DFT results

- K2BaMgP2O8 (P-3m1): DFT-PBEsol cell volume 183.0 Å³, number of formula units Z 1
- Nb4W2AgCu (R-3m): DFT-PBEsol cell volume (hexagonal axes, Z = 3) 393.3 Å³
- GdHfN2 (R-3m): DFT-r2SCAN cell volume (hexagonal axes, 12 atoms) 157.3 Å³
- PbTe (P63/mmc): r2SCAN+rVV10 cell volume (4 atoms) 139.4 Å³
- La3NiAg2 (P4/mmm): DFT-HSE06 cell volume (6 atoms) 156.7 Å³, volume per atom 26.11 Å³
- Cu: DFT-PBEsol cell volume (4 atoms) 45.34 Å³
- UZrN2 (R-3m): DFT-HSE06 cell volume (hexagonal axes, 12 atoms) 157.9 Å³, volume per atom 13.16 Å³
- TiPt3 (I4/mmm): DFT-PBEsol cell volume 118.9 Å³, number of atoms in the cell 8
- Ba2MgS2I2 (I4/mmm): PBEsol+D3 cell volume (Z = 2) 420.5 Å³, volume per atom 30.03 Å³
- Ca2MgCu2 (Immm): DFT-PBEsol cell volume 222.1 Å³, number of atoms in the cell 10
- Pb2HfTiO6 (Pmm2): MACE-MPA-0 (machine-learned potential) cell volume (10 atoms) 139.7 Å³, volume per atom 13.97 Å³
- MgS (F-43m): DFT-HSE06 cell volume (8 atoms) 181.7 Å³
- InSb: PET-OMAD-S (machine-learned potential) cell volume (Z = 4) 276.8 Å³, volume per atom 34.60 Å³
- HfTeSe (C2/m): r2SCAN+D3(BJ) cell volume (12 atoms) 339.5 Å³, volume per atom 28.29 Å³
- BeAg2HfTe3Se (P1): DFT-r2SCAN cell volume 229.6 Å³, number of formula units Z 1
- CaPbSn2S4 (P2/m): r2SCAN+rVV10 cell volume (8 atoms) 196.9 Å³, volume per atom 24.61 Å³
- Nb4NiSi (P4/mcc): DFT-PBE cell volume (12 atoms) 194.3 Å³, volume per atom 16.19 Å³
- In2CaF4 (I4/mmm): r2SCAN+rVV10 cell volume (Z = 2) 231.1 Å³, volume per atom 16.51 Å³
- Mg2CdTe3 (Cc): r2SCAN+rVV10 cell volume 810.5 Å³, number of formula units Z 4
- YZr3N4 (Pm-3m): MACE-MPA-0 (machine-learned potential) cell volume (Z = 1) 101.8 Å³
- Ag2AlGaS3Te (P1): DFT-r2SCAN cell volume 187.4 Å³, number of atoms in the cell 8
- Nb2BS (P63/mmc): DFT-r2SCAN cell volume 113.7 Å³, number of formula units Z 2
- GdBr3·6H2O (P2/c): r2SCAN+rVV10 cell volume 527.6 Å³, number of formula units Z 2
- AlInGaBSb4 (Pm): DFT-PBEsol cell volume (Z = 1) 216.4 Å³
- TiPdSi2 (Pmc21): DFT-PBEsol cell volume 116.2 Å³, number of atoms in the cell 8
- CdAsS2Br (C2/m): DFT-r2SCAN cell volume (20 atoms) 484.6 Å³
- Bi17In6GaO36 (P1): r2SCANh cell volume (60 atoms) 972.6 Å³, volume per atom 16.21 Å³
- (S8)3(AsI3) (R3m): r2SCAN+rVV10 cell volume (hexagonal axes) 2279 Å³, number of formula units Z 3
- Ni2AgCu6Sn3 (Imm2): DFT-r2SCAN cell volume (Z = 2) 340.3 Å³, volume per atom 14.18 Å³
- Ba2CaCl6 (P-62m): PET-OMat-S (machine-learned potential) cell volume 247.7 Å³, number of atoms in the cell 9
- NbSe4 (P4/mcc): DFT-r2SCAN cell volume (Z = 2) 228.2 Å³
- chalcopyrite ZnSiP2: DFT-r2SCAN cell volume (16 atoms) 302.7 Å³